{"compound": "NpOSe", "space_group": "P4/nmm, No. 129", "method": "DFT-r2SCAN", "ε″ (interband, 0.5 eV)": 7.4, "ε″ (interband, 0.75 eV)": 8.5, "ε″ (interband, 1 eV)": 8.3, "ε″ (interband, 1.25 eV)": 7.9, "ε″ (interband, 1.5 eV)": 8.5, "ε″ (interband, 2 eV)": 8.1}
{"compound": "TaCoNiRh", "space_group": "Pmmm, No. 47", "method": "DFT-r2SCAN", "ε″ (interband, 3 eV)": 32, "ε″ (interband, 5 eV)": 9.3}
{"compound": "Ti4InC2S", "space_group": "P-6m2", "method": "DFT-r2SCAN", "ε″ (interband, 0.5 eV)": 50, "ε″ (interband, 0.75 eV)": 52, "ε″ (interband, 1 eV)": 31, "ε″ (interband, 1.25 eV)": 22, "ε″ (interband, 1.5 eV)": 17, "ε″ (interband, 2 eV)": 21}
{"compound": "Ti₃Ru₄Zn", "space_group": "R3̄m, No. 166", "method": "DFT-r2SCAN", "ε″ (interband, 0.5 eV)": 94, "ε″ (interband, 0.75 eV)": 34, "ε″ (interband, 1 eV)": 21, "ε″ (interband, 1.25 eV)": 18, "ε″ (interband, 1.5 eV)": 19, "ε″ (interband, 2 eV)": 34}